compound	space group	case	functional	remark	result
Sr2Cu3Si2	C2/m	-	r²SCAN	-	E above hull 127 meV per atom; energy of cohesion 3.76 eV atom⁻¹; DOS at the Fermi level 0.42 per eV per atom; unrenormalized Sommerfeld coefficient γ0 6.93 mJ/(mol K²); density 5.13 g cm⁻³
Na2FeN2 (sodium iron nitride)	Ibam	-	r²SCAN	-	E above hull 0.0 meV per atom; energy of cohesion 3.45 eV atom⁻¹; DOS at the Fermi level 0.09 per eV per atom; unrenormalized Sommerfeld coefficient γ0 1.10 mJ/(mol K²); density 3.34 g cm⁻³
amorphous 39.9Al2O3·60.1CaO	-	-	r2SCAN+rVV10	a learned potential made the glass	S_vib at T = 300 K 2.06 k_B per atom; ZPE 78.1 meV per atom
Sc2NiRh	Fm-3m	-	r²SCAN	-	E above hull 20 meV per atom; energy of cohesion 5.29 eV atom⁻¹; DOS at the Fermi level 0.61 per eV per atom; unrenormalized Sommerfeld coefficient γ0 5.76 mJ/(mol K²); density 6.47 g cm⁻³
Y4FeRuCo2 intermetallic	Pm	(010)-plane biaxial strain: -0.75%	PBEsol+DMFT	-	linear specific heat coefficient γ 53.512 mJ/(mol K²)
Ta2Nb7 intermetallic	C2/m	(010) slab, 7.0 Å thick	PBEsol+DMFT	-	linear specific heat coefficient γ 28.215 mJ/(mol K²)
Sc4AuSnO (scandium gold tin oxide)	Cmcm	-	r²SCAN	-	E above hull 77 meV per atom; energy of cohesion 5.09 eV atom⁻¹; DOS at the Fermi level 0.60 per eV per atom; unrenormalized Sommerfeld coefficient γ0 9.94 mJ/(mol K²); density 6.26 g cm⁻³; SOC-corrected formation energy -1.448 eV atom⁻¹
amorphous 65B2O3·35Al2O3	-	-	r2SCAN+rVV10	a learned potential made the glass	S_vib at T = 300 K 1.58 k_B per atom; ZPE 117 meV per atom
Ba2Cu3AmO6 (barium copper americium oxide)	P4/mmm	-	r²SCAN	-	E above hull 18 meV per atom; energy of cohesion 4.94 eV atom⁻¹; DOS at the Fermi level 0.16 per eV per atom; unrenormalized Sommerfeld coefficient γ0 4.6 mJ/(mol K²); density 7.45 g cm⁻³; SOC-corrected formation energy -2.034 eV atom⁻¹
B1 Ca1 Ru2 Si1 Sn1	P4mm	-	PBEsol+DMFT	-	linear specific heat coefficient γ 4.008 mJ/(mol K²)
Sr3Mg7Ag4 intermetallic	C2/m	-	r²SCAN	-	E above hull 26 meV per atom; energy of cohesion 2.24 eV atom⁻¹; DOS at the Fermi level 0.52 per eV per atom; unrenormalized Sommerfeld coefficient γ0 17.2 mJ/(mol K²); density 4.00 g cm⁻³
As1 Ba1 P1 Pd3	Cmcm	-	r²SCAN	-	E above hull 83 meV per atom; energy of cohesion 4.16 eV atom⁻¹; DOS at the Fermi level 0.43 per eV per atom; unrenormalized Sommerfeld coefficient γ0 6.12 mJ/(mol K²); density 7.12 g cm⁻³
La2Cu7Al intermetallic	P-4m2	-	r²SCAN	-	E above hull 65 meV per atom; energy of cohesion 4.04 eV atom⁻¹; DOS at the Fermi level 0.50 per eV per atom; unrenormalized Sommerfeld coefficient γ0 11.8 mJ/(mol K²); density 7.16 g cm⁻³
PtPdNi4 intermetallic	F-43m	-	PBEsol+DMFT	-	linear specific heat coefficient γ 144.48 mJ/(mol K²)
SrCuSe2 (strontium copper selenide)	Cmcm	-	PBEsol+DMFT	-	linear specific heat coefficient γ 1.544 mJ/(mol K²)
Zn3InAlO6 (zinc indium aluminum oxide)	R3m	-	r²SCAN	-	molar heat capacity at constant volume at 50 K 31 J/(mol K); molar heat capacity at constant volume at 100 K 81 J/(mol K); molar heat capacity at constant volume at 200 K 163 J/(mol K); molar heat capacity at constant volume at 298 K 209 J/(mol K); molar heat capacity at constant volume at 600 K 255 J/(mol K); molar heat capacity at constant volume at 1000 K 267 J/(mol K)